Q: What does PBEsol give for PbSn2ZnTe4 (space group Pmm2)?
A: The cell volume (8 atoms) is 236.9 Å³.